Computed values

compound, space group, functional, result
BeBrCl, "Ima2, orthorhombic", r²SCAN+rVV10, average net Bader charge per Be atom 1.71 e; average net Bader charge per Br atom -0.83 e; average net Bader charge per Cl atom -0.88 e
Al2PtPdLa2, "Pmc2_1, orthorhombic", r²SCAN, 5d orbital population per Pt atom (occupied states) 8.9; centroid of the occupied Pt 5d PDOS (E_F = 0) -3.85 eV; 3p orbital population per Al atom (occupied states) 2.0; centroid of the occupied Al 3p PDOS (E_F = 0) -2.63 eV